First-principles data

* NbIBrCl2 (Immm, No. 71): r²SCAN+rVV10 c-axis electron effective mass 1.5 m_e, electron effective mass along a 4.1 m_e, b-axis electron effective mass 4.1 m_e
* Sr4SbAsI2 (P2/m): r²SCAN+rVV10 formation enthalpy -1.63 eV/atom
* I4/mmm Ca$_{4}$Sb$_{2}$O(001) on P6$_{3}$/mmc WSe$_{2}$(0001): r²SCAN+rVV10 interface separation energy 0.390 J m-2, closest atomic contact across the interface 3.26 Å, dipole potential step across the interface -0.173 eV
* Er$_{2}$Co$_{7}$B$_{3}$ (P6/mmm, #191): r²SCAN ρ 9.53 g/cm3
* Zr$_{3}$IrN (Cmcm, #63): r²SCAN mean net atomic charge of Zr from Bader analysis 1.51 e, mean net atomic charge of Ir from Bader analysis -2.59 e, mean net atomic charge of N from Bader analysis -1.94 e
* Sc$_{3}$Sb$_{2}$Se (Immm, #71), under uniaxial strain of -1.2% in the [100] direction: PBEsol lowest zone-centre optic mode frequency (negative when imaginary) 58.07 1/cm
* Zr$_{2}$CoPtCu$_{2}$Sn$_{2}$ (P-4m2, #115): PBEsol compression modulus 160 GPa
* Fm-3m CaO(100) on Cmcm La$_{3}$TaO$_{7}$(100): r²SCAN+rVV10 interface separation energy 0.875 J m-2, closest atomic contact across the interface 2.38 Å, dipole potential step across the interface 1.23 eV